A Si-on-C antisite next to a substitutional Al impurity at the Si site (SiC–AlSi) in 4H-SiC (#186) was studied in HSE06 (remark: Al_Si–Si_C(+5) may not be converged; shallow levels aren't counted), where its highest stable charge equals 5 e.
Within HSE06, a native N interstitial next to a substitutional Ga impurity at the Al site (N_i–Ga_Al) in AlN (remark: shallow levels aren't counted) is found to have a highest stable charge of 3 e and a lowest stable charge of -3 e.
Within HSE06, H in an interstitial position next to a native F interstitial (H_i–F_i) in α-CaF2 (remark: shallow levels aren't counted) is found to have a highest stable charge of 1 e and a lowest stable charge of -2 e.